Computed values

Within r2SCAN with HSE06 band edges, Va_O in cuspidine-type Ga2Pr4O9 (Wyckoff site 4e at 0.42, 0.0, 0.11, growth conditions giving the lowest defect formation energy) (remark: further charges may be stable) is found to have an E_form (EF at midgap) of 0.32 eV.
O_S in monoclinic PtP2S6 [C2, monoclinic] (4c position, (x, y, z) = (0.24, -0.0, 0.76), growth chemical potentials minimizing the defect's E_form) was studied in r2SCAN+rVV10 with HSE06 band edges, where its E_form (EF at midgap) equals 1.12 eV.
O_N in α-titanium nitride bromide [Pmmn, orthorhombic] (host decomposition products as atomic reservoirs) was studied in r2SCAN+rVV10 with HSE06 band edges (remark: further charges may be stable), where its E_form (EF at midgap) equals -0.84 eV.
Within r2SCAN with HSE06 band edges, Dy_Ca in beta-calcium tetraborate (at the defect's most favorable μ limit) (remark: further charges may be stable) is found to have an E_form (EF at midgap) of 0.88 eV.
In_Cd in monoclinic CdMgO2 [Cm, monoclinic] (2a site, fractional coordinates 0.51, 0, 0.51, growth limit where the defect forms most readily) was studied in r2SCAN with HSE06 band edges, where its E_form (EF at midgap) equals -1.07 eV.
Ge_B in zinc-blende boron monophosphide (at the defect's most favorable μ limit) was studied in r2SCAN with HSE06 band edges (remark: further charges may be stable), where its E_form (EF at midgap) equals 1.84 eV.
Within r2SCAN with HSE06 band edges, Ag_Zn in monoclinic silver zinc phosphate [P2_1/c, monoclinic] (at the defect's most favorable μ limit) (remark: further charges may be stable) is found to have an E_form (EF at midgap) of 0.75 eV.
Va_Te in tetragonal Ga3CuAs2Te2 [P-4m2, tetragonal] (at the defect's most favorable μ limit) was studied in r2SCAN+rVV10 with HSE06 band edges (remark: further charges may be stable), where its E_form (EF at midgap) equals 2.09 eV.
W_Nb in cubic NbTaCu6Se8 [F-43m, cubic] (at the defect's most favorable μ limit) was studied in r2SCAN with HSE06 band edges (remark: further charges may be stable), where its E_form (EF at midgap) equals 0.23 eV.
Within r2SCAN with HSE06 band edges, Li on Ca's site in Ca2ZnN2 [I4/mmm] (in the growth that favours it most) is found to have an E_form (EF at midgap) of 1.63 eV.
Within r2SCAN+rVV10 with HSE06 band edges, Mg_Cu in orthorhombic TaCuRb2Se4 [Fddd, orthorhombic] (at the defect's most favorable μ limit) is found to have an E_form (EF at midgap) of 1.24 eV.
Mg_Zn in tetragonal Zn3MgSe4 [I-42m, tetragonal] (4d (0, 0.5, 0.25), growth limit minimizing the defect's ΔHf) was studied in r2SCAN with HSE06 band edges, where its E_form (EF at midgap) equals 0.01 eV.